First-principles data

2H delafossite CuGaO2 was studied in DFT-PBEsol, where its cell volume equals 87.53 Å³ and its number of formula units Z equals 2.
TiVO4 (Imm2) was studied in DFT-PBE, where its volume of the unit cell equals 136.4 Å³ and its number of atoms in the cell equals 12.